- C14H24FeKN8 (I4/m): r2SCAN+rVV10 average Bader volume of K 22.5 Å3, average Bader volume of Fe 7.8 Å3, average Bader volume of C 9.4 Å3, average Bader volume of N 18.3 Å3, average Bader volume of H 5.8 Å3
- Al₄Cu₃PdY₂ (P4̄m2): r²SCAN average Bader volume of Y 16.0 Å3, average Bader volume of Pd 26.3 Å3, average Bader volume of Cu 23.9 Å3, average Bader volume of Al 10.9 Å3
- ZnPd₃Mn₂ (P2/m): r²SCAN average Bader volume of Mn 11.3 Å3, average Bader volume of Pd 17.5 Å3, average Bader volume of Zn 11.6 Å3
- Mo₃WS₈ (P6̄m2): r2SCAN+rVV10 average Bader volume of W 12.7 Å3, average Bader volume of Mo 12.4 Å3, average Bader volume of S 20.9 Å3
- Co₅MnHf₂B₂ (P4/mbm): r²SCAN average Bader volume of Hf 12.0 Å3, average Bader volume of Mn 11.7 Å3, average Bader volume of Co 12.2 Å3, average Bader volume of B 8.3 Å3
- In₂ScBa (P4/mmm): r²SCAN average Bader volume of Ba 29.4 Å3, average Bader volume of Sc 14.3 Å3, average Bader volume of In 36.8 Å3
- IrNa₅O₆ (C2/m): r²SCAN average Bader volume of Na 7.9 Å3, average Bader volume of Ir 10.3 Å3, average Bader volume of O 15.3 Å3
- Pd₇Ge₂Sb (I4/mmm): r²SCAN average Bader volume of Pd 17.0 Å3, average Bader volume of Ge 12.8 Å3, average Bader volume of Sb 18.0 Å3